crystal  space group  theory  stiffness matrix element C44 [GPa]  VRH Poisson's ratio  Vickers hardness (empirical model) [GPa]  polycrystalline P-wave velocity [km/s]  speed of sound (shear waves, polycrystal) [km/s]  Debye temperature from elastic constants [K]
ordered InP0.5As0.5  No. 122  DFT-PBEsol  38.64  0.294  4.367  4.362  2.356  261.8